Calculations on V5Fe (Cmmm) with PBEsol yield a unit-cell volume (Z = 2) of 147.3 Å³.

Calculations on MgZr3N (Pmmm) with OFR2 yield a unit-cell volume (5 atoms) of 93.86 Å³ and a volume per atom of 18.77 Å³.

Calculations on CsNaS (P-6m2) with vdW-DF-cx yield a unit-cell volume (3 atoms) of 95.94 Å³ and a volume per atom of 31.98 Å³.

Calculations on NaLi2YCl6 (R3) with r²SCAN yield a unit-cell volume (hexagonal axes, Z = 3) of 691.2 Å³ and a volume per atom of 23.04 Å³.

With r²SCAN, we obtain for SrNb2S4 (Imm2) a unit-cell volume (Z = 2) of 295.3 Å³ and a volume per atom of 21.09 Å³.

With r²SCAN, we obtain for Cu2C (R-3m) a unit-cell volume (hexagonal axes, Z = 24) of 785.5 Å³.

Calculations on KAlS2 (I-4m2) with HSE06 yield a unit-cell volume of 182.0 Å³ and a number of formula units Z of 2.

With MACE-MPA-0 (machine-learned potential), we obtain for Sc3Y2GaN6 (P-6m2) a unit-cell volume of 174.3 Å³ and a number of formula units Z of 1.

Calculations on U2ReSi3 (P63/mmc) with r²SCAN yield a unit-cell volume of 200.8 Å³ and a number of atoms in the cell of 12.

Calculations on MgCdSSe (P3m1) with r²SCAN yield a unit-cell volume of 206.5 Å³ and a number of atoms in the cell of 8.

With r²SCAN+rVV10, we obtain for Na2CdS2 (P21/c) a unit-cell volume of 459.4 Å³, a number of formula units Z of 4 and a volume per atom of 22.97 Å³.

Calculations on YGa5N6 (P-3m1) with PET-OMat-S+D3(BJ) (machine-learned potential) yield a unit-cell volume (Z = 1) of 124.0 Å³.

With HSE06, we obtain for K2PdTe2 (Immm) a unit-cell volume of 330.0 Å³ and a number of formula units Z of 2.

With r²SCAN, we obtain for SrLu2ZnO5 (Immm) a unit-cell volume (18 atoms) of 232.9 Å³.

With PBE+D3(BJ), we obtain for Sn5S3Se7 (Cm) a unit-cell volume of 737.8 Å³ and a number of atoms in the cell of 30.

Calculations on Zn2SnGeAs4 (I-4) with HSE06 yield a unit-cell volume of 386.1 Å³ and a number of atoms in the cell of 16.